{"formula": "YBiO4", "sg": "P2/c", "case": "interstitial H, in equilibrium with the phases into which the crystal would decompose", "xc": "r2SCAN with HSE06 band edges", "formation energy with Fermi level in mid gap [eV]": -0.22}
{"formula": "tetragonal LaBiCu2O2Se2", "sg": "P4mm", "case": "Ni incorporated on the Cu sublattice, in the growth limit that most favours this defect", "xc": "r2SCAN with HSE06 band edges", "formation energy with Fermi level in mid gap [eV]": 0.43}
{"formula": "monoclinic DyMoO4Cl", "sg": "C2/m", "case": "vacant O site, 4i site at (0.46, 0, 0.2), under the growth conditions most favorable for the defect", "xc": "r2SCAN with HSE06 band edges", "remark": "further charges may be stable", "formation energy with Fermi level in mid gap [eV]": 1.12}
{"formula": "fergusonite LaNbO4", "sg": "C2/c", "case": "interstitial H, in the growth that favours it most", "xc": "r2SCAN with HSE06 band edges", "formation energy with Fermi level in mid gap [eV]": 0.47}
{"formula": "tetragonal MgAs2", "sg": "I4_122", "case": "H in an interstitial position, in the growth limit that most favours this defect", "xc": "r2SCAN with HSE06 band edges", "formation energy with Fermi level in mid gap [eV]": 1.41}
{"formula": "breyite (CaSiO3)", "case": "vacant O site, 2i site at (0.41, 0.38, 0.41), under the growth conditions most favorable for the defect", "xc": "r2SCAN with HSE06 band edges", "remark": "further charges may be stable", "formation energy with Fermi level in mid gap [eV]": 1.31}
{"formula": "high-temperature clinoenstatite (MgSiO3)", "sg": "C2/c", "case": "Co on Mg's site, site 4e at 0 0.1 0.25, in the growth that favours it most", "xc": "r2SCAN with HSE06 band edges", "remark": "further charges may be stable", "formation energy with Fermi level in mid gap [eV]": 0.48}
{"formula": "orthorhombic BaTeS3", "sg": "Pnma", "case": "S self-interstitial, in the growth limit that most favours this defect", "xc": "r2SCAN+rVV10 with HSE06 band edges", "remark": "further charges may be stable", "formation energy with Fermi level in mid gap [eV]": 0.89}
{"formula": "monoclinic InAl2As3", "sg": "Cc", "case": "As-on-In antisite defect, in the growth limit that most favours this defect", "xc": "r2SCAN+rVV10 with HSE06 band edges", "formation energy with Fermi level in mid gap [eV]": 1.57}
{"formula": "hexagonal LiBaAs", "sg": "P-6m2", "case": "Li-on-Ba antisite defect, in the growth limit that most favours this defect", "xc": "r2SCAN+rVV10 with HSE06 band edges", "formation energy with Fermi level in mid gap [eV]": 1.60}
{"formula": "orthorhombic Ba3Sb2O", "sg": "Pbam", "case": "vacant Sb site, 4h position, fractional coordinates 0.11, 0.98, 0.5, optimal growth conditions for forming this defect", "xc": "r2SCAN+rVV10 with HSE06 band edges", "remark": "further charges may be stable", "formation energy with Fermi level in mid gap [eV]": 0.97}
{"formula": "olivine-type Ca2SiS4", "case": "H in an interstitial position, in the growth limit that most favours this defect", "xc": "r2SCAN with HSE06 band edges", "formation energy with Fermi level in mid gap [eV]": 1.78}
{"formula": "orthorhombic CsTmZnSe3", "sg": "Cmcm", "case": "Al incorporated on the Zn sublattice, in the growth limit that most favours this defect", "xc": "r2SCAN+rVV10 with HSE06 band edges", "remark": "further charges may be stable", "formation energy with Fermi level in mid gap [eV]": 0.05}
{"formula": "rhombohedral CuGeAsS", "sg": "R3m", "case": "Cu-on-Ge antisite defect, in the growth limit that most favours this defect", "xc": "r2SCAN with HSE06 band edges", "remark": "further charges may be stable", "formation energy with Fermi level in mid gap [eV]": 1.39}
{"formula": "triclinic C9H8O4S", "sg": "P-1", "case": "vacant H site, Wyckoff 2i, x = 0.37, y = 0.62, z = 0.95, at equilibrium with the decomposition phases", "xc": "r2SCAN+rVV10 with HSE06 band edges", "remark": "further charges may be stable", "formation energy with Fermi level in mid gap [eV]": 0.93}
{"formula": "monoclinic Bi2Se3", "sg": "C2/m", "case": "Bi-on-Se antisite defect, 4i site at (0.43, 0, 0.14), under the growth conditions most favorable for the defect", "xc": "r2SCAN+rVV10 with HSE06 band edges", "formation energy with Fermi level in mid gap [eV]": 0.65}
{"formula": "monoclinic Ag4P2S7", "sg": "C2/c", "case": "Ag self-interstitial, in the growth limit that most favours this defect", "xc": "r2SCAN with HSE06 band edges", "formation energy with Fermi level in mid gap [eV]": 1.30}
{"formula": "FeSe2", "sg": "Pa-3", "case": "S on Se's site, in the growth that favours it most", "xc": "r2SCAN with HSE06 band edges", "formation energy with Fermi level in mid gap [eV]": -0.27}
{"formula": "tetragonal Ba2TeSe2", "sg": "I4/mmm", "case": "vacant Se site, in the growth limit that most favours this defect", "xc": "r2SCAN+rVV10 with HSE06 band edges", "remark": "further charges may be stable", "formation energy with Fermi level in mid gap [eV]": 1.15}
{"formula": "monoclinic Ag2SeO3", "sg": "P2_1/c", "case": "N incorporated on the O sublattice, Wyckoff position 4e at (0.31, 0.22, 0.81), chemical potentials fixed by the host's decomposition products", "xc": "r2SCAN with HSE06 band edges", "formation energy with Fermi level in mid gap [eV]": 3.48}
{"formula": "rutile (TiO2)", "case": "Mg in an interstitial position, in the growth limit that most favours this defect", "xc": "r2SCAN with HSE06 band edges", "remark": "further charges may be stable", "formation energy with Fermi level in mid gap [eV]": -0.93}
{"formula": "Bi3Al5O12", "sg": "Ia-3d", "case": "Al on Bi's site, in the growth that favours it most", "xc": "r2SCAN with HSE06 band edges", "remark": "further charges may be stable", "formation energy with Fermi level in mid gap [eV]": 2.07}
{"formula": "tetragonal TbPO4", "sg": "I4_1/amd", "case": "H in an interstitial position, in the growth limit that most favours this defect", "xc": "r2SCAN with HSE06 band edges", "formation energy with Fermi level in mid gap [eV]": 2.19}
{"formula": "HgZnSe2", "sg": "I-42d", "case": "Hg on Zn's site, in the growth that favours it most", "xc": "r2SCAN+rVV10 with HSE06 band edges", "formation energy with Fermi level in mid gap [eV]": 0.17}